r2SCAN+SOC predicts that SrP3 (C2/m) (remark: The undoped crystal's own electrons and holes change the coefficient by 10 μV/K or more up to 10¹⁹ per cm³ at 300 K, up to 10²⁰ at 600 K and up to 10²⁰ at 900 K, and the second set's often at heavier doping and lower temperature too. Those values hang on the gap, and on giving electrons and holes the same relaxation time. r2SCAN can close a real gap. HSE06 gives these bands a gap of 0.31 eV) has an undoped σ/τ along the least conducting axis at 300 K of 0.34 ×10¹⁸ per Ω m s, an undoped σ/τ along the least conducting axis at 600 K of 1.2 ×10¹⁸ per Ω m s and an undoped σ/τ along the least conducting axis at 900 K of 2.7 ×10¹⁸ per Ω m s.

HSE06+SOC gives Cu<sub>2</sub>ZrTe<sub>2</sub>Se (C2/m) an undoped σ/τ along the least conducting axis at 300 K of 7.3e-06 ×10¹⁸ per Ω m s, an undoped σ/τ along the least conducting axis at 600 K of 0.0065 ×10¹⁸ per Ω m s and an undoped σ/τ along the least conducting axis at 900 K of 0.076 ×10¹⁸ per Ω m s.

r2SCAN+SOC gives AgSnSbS<sub>4</sub> (Imma) (remark: The undoped crystal's own electrons and holes change the coefficient by 10 μV/K or more up to 10²⁰ per cm³ at 300 K, up to 10²⁰ at 600 K and up to 10²¹ at 900 K, and the second set's often at heavier doping and lower temperature too. Those values, of which some even have their sign reversed, hang on the gap, and on giving electrons and holes the same relaxation time. r2SCAN usually makes a gap too narrow. HSE06 gives these bands a gap of 0.43 eV) an electrical conductivity per relaxation time σ/τ of the undoped material at 300 K of 0.83 ×10¹⁸ per Ω m s, an electrical conductivity per relaxation time σ/τ of the undoped material at 600 K of 3.6 ×10¹⁸ per Ω m s and an electrical conductivity per relaxation time σ/τ of the undoped material at 900 K of 7.7 ×10¹⁸ per Ω m s.

r2SCAN+SOC gives PdCs2I2Cl4 (I4/mmm, tetragonal) (remark: The undoped crystal's own electrons and holes change the coefficient by 10 μV/K or more up to 10¹⁸ per cm³ at 600 K and up to 10¹⁹ at 900 K, and the second set's often at heavier doping and lower temperature too. Those values, of which some even have their sign reversed, hang on the gap, and on giving electrons and holes the same relaxation time. r2SCAN usually makes a gap too narrow. HSE06 gives these bands a gap of 1.30 eV) an electrical conductivity per relaxation time σ/τ of the undoped material at 600 K of 0.020 ×10¹⁸ per Ω m s and an electrical conductivity per relaxation time σ/τ of the undoped material at 900 K of 0.36 ×10¹⁸ per Ω m s.

r2SCAN+SOC gives Ca<sub>2</sub>ZnBi<sub>2</sub> (Cmc2<sub>1</sub>) (remark: The undoped crystal's own electrons and holes change the coefficient by 10 μV/K or more up to 10¹⁹ per cm³ at 300 K, up to 10²⁰ at 600 K and up to 10²⁰ at 900 K, and the second set's often at heavier doping and lower temperature too. Those values, of which some even have their sign reversed, hang on the overlap, and on giving electrons and holes the same relaxation time. r2SCAN can close a real gap. HSE06 gives these bands no gap) an electrical conductivity per relaxation time σ/τ of the undoped material at 300 K of 5.7 ×10¹⁸ per Ω m s, an electrical conductivity per relaxation time σ/τ of the undoped material at 600 K of 7.2 ×10¹⁸ per Ω m s and an electrical conductivity per relaxation time σ/τ of the undoped material at 900 K of 9.4 ×10¹⁸ per Ω m s.

r2SCAN+SOC gives Ag2ZnSnTe4 (I-4) (remark: The undoped crystal's own electrons and holes change the coefficient by 10 μV/K or more up to 10¹⁹ per cm³ at 600 K and up to 10¹⁹ at 900 K, and the second set's often at heavier doping and lower temperature too. Those values, of which some even have their sign reversed, hang on the gap, and on giving electrons and holes the same relaxation time. r2SCAN usually makes a gap too narrow. HSE06 gives these bands a gap of 0.69 eV) an electrical conductivity per relaxation time σ/τ of the undoped material at 300 K of 0.0034 ×10¹⁸ per Ω m s, an electrical conductivity per relaxation time σ/τ of the undoped material at 600 K of 0.14 ×10¹⁸ per Ω m s and an electrical conductivity per relaxation time σ/τ of the undoped material at 900 K of 0.71 ×10¹⁸ per Ω m s.

r2SCAN+SOC gives La<sub>2</sub>HfN<sub>2</sub>Se<sub>2</sub> (I4/mmm) (remark: The undoped crystal's own electrons and holes change the coefficient by 10 μV/K or more up to 10¹⁸ per cm³ at 900 K, and the second set's often at heavier doping and lower temperature too. Those values hang on the gap, and on giving electrons and holes the same relaxation time. r2SCAN usually makes a gap too narrow. HSE06 gives these bands a gap of 1.59 eV) an intrinsic a-axis conductivity normalised by the relaxation time τ at 600 K of 0.00034 ×10¹⁸ per Ω m s, an intrinsic a-axis conductivity normalised by the relaxation time τ at 900 K of 0.017 ×10¹⁸ per Ω m s, a c-axis electrical conductivity per relaxation time σ/τ of the undoped material at 600 K of 3e-05 ×10¹⁸ per Ω m s and a c-axis electrical conductivity per relaxation time σ/τ of the undoped material at 900 K of 0.0019 ×10¹⁸ per Ω m s.

r2SCAN+SOC predicts that Ba<sub>4</sub>As<sub>2</sub>S (I-42d) has an electrical conductivity per relaxation time σ/τ of the undoped material at 900 K of 0.0015 ×10¹⁸ per Ω m s.

HSE06+SOC gives TeSeO (P21/m) an electrical conductivity per relaxation time σ/τ of the undoped material at 900 K of 0.00011 ×10¹⁸ per Ω m s.

r2SCAN+SOC gives SrCaZnSbAs (Cmc2<sub>1</sub>) (remark: The undoped crystal's own electrons and holes change the coefficient by 10 μV/K or more up to 10¹⁸ per cm³ at 900 K, and the second set's often at heavier doping and lower temperature too. Those values hang on the gap, and on giving electrons and holes the same relaxation time. r2SCAN usually makes a gap too narrow. HSE06 gives these bands a gap of 0.83 eV) an electrical conductivity per relaxation time σ/τ of the undoped material at 300 K of 5.1e-06 ×10¹⁸ per Ω m s, an electrical conductivity per relaxation time σ/τ of the undoped material at 600 K of 0.0065 ×10¹⁸ per Ω m s and an electrical conductivity per relaxation time σ/τ of the undoped material at 900 K of 0.094 ×10¹⁸ per Ω m s.

r2SCAN+SOC gives MgCaBaSb2 (Cmc21, orthorhombic) (remark: The undoped crystal's own electrons and holes change the coefficient by 10 μV/K or more up to 10¹⁸ per cm³ at 600 K and up to 10¹⁹ at 900 K, and the second set's often at heavier doping and lower temperature too. Those values hang on the gap, and on giving electrons and holes the same relaxation time. r2SCAN usually makes a gap too narrow. HSE06 gives these bands a gap of 0.63 eV) an electrical conductivity per relaxation time σ/τ of the undoped material at 300 K of 7e-05 ×10¹⁸ per Ω m s, an electrical conductivity per relaxation time σ/τ of the undoped material at 600 K of 0.024 ×10¹⁸ per Ω m s and an electrical conductivity per relaxation time σ/τ of the undoped material at 900 K of 0.22 ×10¹⁸ per Ω m s.

HSE06+SOC predicts that Ag2TeS (Cmc21) has an intrinsic a-axis conductivity normalised by the relaxation time τ at 300 K of 7.6 ×10¹⁸ per Ω m s, an intrinsic a-axis conductivity normalised by the relaxation time τ at 600 K of 11 ×10¹⁸ per Ω m s, an intrinsic a-axis conductivity normalised by the relaxation time τ at 900 K of 15 ×10¹⁸ per Ω m s, an undoped electrical conductivity over relaxation time along the b axis at 300 K of 8.3 ×10¹⁸ per Ω m s, an undoped electrical conductivity over relaxation time along the b axis at 600 K of 10 ×10¹⁸ per Ω m s and an undoped electrical conductivity over relaxation time along the b axis at 900 K of 14 ×10¹⁸ per Ω m s.

HSE06+SOC gives cobalt diarsenide (Pnnm) an intrinsic a-axis conductivity normalised by the relaxation time τ at 300 K of 150 ×10¹⁸ per Ω m s, an intrinsic a-axis conductivity normalised by the relaxation time τ at 600 K of 150 ×10¹⁸ per Ω m s, an intrinsic a-axis conductivity normalised by the relaxation time τ at 900 K of 160 ×10¹⁸ per Ω m s, an undoped electrical conductivity over relaxation time along the b axis at 300 K of 120 ×10¹⁸ per Ω m s, an undoped electrical conductivity over relaxation time along the b axis at 600 K of 120 ×10¹⁸ per Ω m s and an undoped electrical conductivity over relaxation time along the b axis at 900 K of 120 ×10¹⁸ per Ω m s.

HSE06+SOC predicts that CuPtPS2 (Cmc21) has an electrical conductivity per relaxation time σ/τ of the undoped material at 600 K of 0.0054 ×10¹⁸ per Ω m s and an electrical conductivity per relaxation time σ/τ of the undoped material at 900 K of 0.11 ×10¹⁸ per Ω m s.

r2SCAN+SOC gives K<sub>4</sub>ZnP<sub>2</sub> (R-3m) (remark: The undoped crystal's own electrons and holes change the coefficient by 10 μV/K or more up to 10¹⁸ per cm³ at 900 K, and the second set's often at heavier doping and lower temperature too. Those values hang on the gap, and on giving electrons and holes the same relaxation time. r2SCAN usually makes a gap too narrow. HSE06 gives these bands a gap of 1.69 eV) an intrinsic a-axis conductivity normalised by the relaxation time τ at 900 K of 0.0031 ×10¹⁸ per Ω m s and a c-axis electrical conductivity per relaxation time σ/τ of the undoped material at 900 K of 0.0036 ×10¹⁸ per Ω m s.

r2SCAN+SOC predicts that ordered Mg<sub>0.25</sub>Cd<sub>0.75</sub>O (Cmmm) (remark: The undoped crystal's own electrons and holes change the coefficient by 10 μV/K or more up to 10¹⁸ per cm³ at 600 K and up to 10¹⁹ at 900 K, and the second set's often at heavier doping and lower temperature too. Those values, of which some even have their sign reversed, hang on the gap, and on giving electrons and holes the same relaxation time. r2SCAN usually makes a gap too narrow. HSE06 gives these bands a gap of 1.33 eV) has a c-axis electrical conductivity per relaxation time σ/τ of the undoped material at 300 K of 0.00013 ×10¹⁸ per Ω m s, a c-axis electrical conductivity per relaxation time σ/τ of the undoped material at 600 K of 0.062 ×10¹⁸ per Ω m s and a c-axis electrical conductivity per relaxation time σ/τ of the undoped material at 900 K of 0.59 ×10¹⁸ per Ω m s.

r2SCAN+SOC predicts that Sr<sub>2</sub>MgBiSb (Cmc2<sub>1</sub>) (remark: The undoped crystal's own electrons and holes change the coefficient by 10 μV/K or more up to 10¹⁸ per cm³ at 900 K, and the second set's often at heavier doping and lower temperature too. Those values hang on the gap, and on giving electrons and holes the same relaxation time. r2SCAN usually makes a gap too narrow. HSE06 gives these bands a gap of 0.88 eV) has an intrinsic a-axis conductivity normalised by the relaxation time τ at 600 K of 0.0048 ×10¹⁸ per Ω m s, an intrinsic a-axis conductivity normalised by the relaxation time τ at 900 K of 0.10 ×10¹⁸ per Ω m s, an undoped electrical conductivity over relaxation time along the b axis at 600 K of 0.0010 ×10¹⁸ per Ω m s, an undoped electrical conductivity over relaxation time along the b axis at 900 K of 0.023 ×10¹⁸ per Ω m s, a c-axis electrical conductivity per relaxation time σ/τ of the undoped material at 600 K of 0.0015 ×10¹⁸ per Ω m s and a c-axis electrical conductivity per relaxation time σ/τ of the undoped material at 900 K of 0.034 ×10¹⁸ per Ω m s.

r2SCAN+SOC gives Li<sub>2</sub>ZnSn (Fm-3m) (remark: The undoped crystal's own electrons and holes change the coefficient by 10 μV/K or more up to 10²¹ per cm³ at 300 K, up to 10²¹ at 600 K and up to 10²¹ at 900 K, and the second set's often at heavier doping and lower temperature too. Those values hang on the overlap, and on giving electrons and holes the same relaxation time. r2SCAN can close a real gap. HSE06 gives these bands no gap) an electrical conductivity per relaxation time σ/τ of the undoped material at 300 K of 960 ×10¹⁸ per Ω m s, an electrical conductivity per relaxation time σ/τ of the undoped material at 600 K of 970 ×10¹⁸ per Ω m s and an electrical conductivity per relaxation time σ/τ of the undoped material at 900 K of 970 ×10¹⁸ per Ω m s.

r2SCAN+SOC predicts that stannite-type CuZn<sub>2</sub>GaSe<sub>4</sub> (remark: The undoped crystal's own electrons and holes change the coefficient by 10 μV/K or more up to 10¹⁸ per cm³ at 900 K, and the second set's often at heavier doping and lower temperature too. Those values hang on the gap, and on giving electrons and holes the same relaxation time. r2SCAN usually makes a gap too narrow. HSE06 gives these bands a gap of 1.73 eV) has an electrical conductivity per relaxation time σ/τ of the undoped material at 600 K of 0.00026 ×10¹⁸ per Ω m s and an electrical conductivity per relaxation time σ/τ of the undoped material at 900 K of 0.014 ×10¹⁸ per Ω m s.

HSE06+SOC gives YAsTe (Pnma) an electrical conductivity per relaxation time σ/τ of the undoped material at 300 K of 48 ×10¹⁸ per Ω m s, an electrical conductivity per relaxation time σ/τ of the undoped material at 600 K of 54 ×10¹⁸ per Ω m s and an electrical conductivity per relaxation time σ/τ of the undoped material at 900 K of 63 ×10¹⁸ per Ω m s.

r2SCAN+SOC predicts that HoRh<sub>3</sub>C (Pm-3m) (remark: The undoped crystal's own electrons and holes change the coefficient by 10 μV/K or more up to 10²⁰ per cm³ at 300 K, up to 10²¹ at 600 K and up to 10²¹ at 900 K, and the second set's often at heavier doping and lower temperature too. Those values, of which some even have their sign reversed, hang on the overlap, and on giving electrons and holes the same relaxation time. r2SCAN can close a real gap. In the DFT code and without spin-orbit coupling, HSE06 gives these bands no gap) has an electrical conductivity per relaxation time σ/τ of the undoped material at 300 K of 76 ×10¹⁸ per Ω m s, an electrical conductivity per relaxation time σ/τ of the undoped material at 600 K of 78 ×10¹⁸ per Ω m s and an electrical conductivity per relaxation time σ/τ of the undoped material at 900 K of 85 ×10¹⁸ per Ω m s.

r2SCAN+SOC gives TaPtTe<sub>5</sub> (Cmcm) (remark: The undoped crystal's own electrons and holes change the coefficient by 10 μV/K or more up to 10²¹ per cm³ at 300 K, up to 10²¹ at 600 K and up to 10²¹ at 900 K, and the second set's often at heavier doping and lower temperature too. Those values, of which some even have their sign reversed, hang on the overlap, and on giving electrons and holes the same relaxation time. r2SCAN can close a real gap) an electrical conductivity per relaxation time σ/τ of the undoped material at 300 K of 140 ×10¹⁸ per Ω m s, an electrical conductivity per relaxation time σ/τ of the undoped material at 600 K of 140 ×10¹⁸ per Ω m s and an electrical conductivity per relaxation time σ/τ of the undoped material at 900 K of 140 ×10¹⁸ per Ω m s.

r2SCAN+SOC gives Rb<sub>2</sub>TeSe<sub>4</sub> (C2/m) (remark: The undoped crystal's own electrons and holes change the coefficient by 10 μV/K or more up to 10¹⁸ per cm³ at 900 K, and the second set's often at heavier doping and lower temperature too. Those values hang on the gap, and on giving electrons and holes the same relaxation time. r2SCAN usually makes a gap too narrow. HSE06 gives these bands a gap of 1.62 eV) a σ/τ (undoped, best-conducting axis, 600 K) of 0.00043 ×10¹⁸ per Ω m s, a σ/τ (undoped, best-conducting axis, 900 K) of 0.034 ×10¹⁸ per Ω m s, an undoped σ/τ along the second-best conducting axis at 600 K of 0.00012 ×10¹⁸ per Ω m s, an undoped σ/τ along the second-best conducting axis at 900 K of 0.0075 ×10¹⁸ per Ω m s, an undoped σ/τ along the least conducting axis at 600 K of 0.00011 ×10¹⁸ per Ω m s and an undoped σ/τ along the least conducting axis at 900 K of 0.0070 ×10¹⁸ per Ω m s.

HSE06+SOC predicts that RbBiS<sub>2</sub> (R-3m) has an intrinsic a-axis conductivity normalised by the relaxation time τ at 900 K of 0.0031 ×10¹⁸ per Ω m s and a c-axis electrical conductivity per relaxation time σ/τ of the undoped material at 900 K of 0.00024 ×10¹⁸ per Ω m s.